First-principles data

HSE gives TlFeBr2F (space group P4/mmm) a computed band gap of 2.29 eV.